Calculations on Mg3ZnSe4 (R-3m) with optB86b-vdW yield a volume of the unit cell (hexagonal axes) of 483.2 Å³ and a number of formula units Z of 3.
Calculations on tetragonal O8Si3Ti (P-4, no. 81) with DFT (PBE) yield a volume of the unit cell (Z = 1) of 211.0 Å³ and a volume per atom of 17.59 Å³.
With DFT (r2SCAN), we obtain for HoAsSe (Pnma) a volume of the unit cell (Z = 4) of 264.1 Å³.
With r2SCAN+U, we obtain for Cs2Ni3VF12 (R-3m) a volume of the unit cell (hexagonal axes) of 830.0 Å³, a number of formula units Z of 3 and a volume per atom of 15.37 Å³.
Calculations on hexagonal CN2Nb2W (P-6m2, no. 187) with SevenNet-l3i5 (machine-learned potential) yield a volume of the unit cell of 66.84 Å³, a number of atoms in the cell of 6 and a volume per atom of 11.14 Å³.
With DFT (PBE), we obtain for rhombohedral AsGa4InSb4 (R3m, no. 160) a volume of the unit cell (hexagonal axes, 30 atoms) of 901.3 Å³.
Calculations on monoclinic BiBr6K2Na (P2_1/c, no. 14) with DFT (r2SCAN) yield a volume of the unit cell of 676.8 Å³, a number of atoms in the cell of 20 and a volume per atom of 33.84 Å³.
Calculations on rhombohedral Au2InMg4 (R-3m, no. 166) with DFT (PBEsol) yield a volume of the unit cell (hexagonal axes) of 420.6 Å³ and a number of atoms in the cell of 21.
Calculations on Ba2CaPbF8 (I4/mmm) with DFT (r2SCAN) yield a volume of the unit cell (Z = 2) of 419.3 Å³.
Calculations on trigonal ZrSiO4 (zirconium orthosilicate) (P-3m1, no. 164) with SevenNet-0 (machine-learned potential) yield a volume of the unit cell (Z = 2) of 275.8 Å³.
Calculations on Co2Ni (P4/nmm) with DFT (PBEsol) yield a volume of the unit cell of 62.30 Å³, a number of atoms in the cell of 6 and a volume per atom of 10.38 Å³.
Calculations on monoclinic Al4Co3 (C2/m, no. 12) with DFT (r2SCAN) yield a volume of the unit cell (14 atoms) of 177.0 Å³.
With DFT (r2SCAN), we obtain for orthorhombic B12Cr2Nd3W (Cmmm, no. 65) a volume of the unit cell of 775.4 Å³ and a number of formula units Z of 4.
With hybrid DFT (HSE06), we obtain for hexagonal AgBiEu (P6_3mc, no. 186) a volume of the unit cell of 173.4 Å³ and a number of atoms in the cell of 6.
Calculations on hexagonal HfInPSe6 (P6_322, no. 182) with r2SCAN+rVV10 yield a volume of the unit cell of 479.2 Å³ and a number of atoms in the cell of 18.
Calculations on cubic Al31Os (Pm-3m, no. 221) with DFT (r2SCAN) yield a volume of the unit cell (32 atoms) of 504.3 Å³.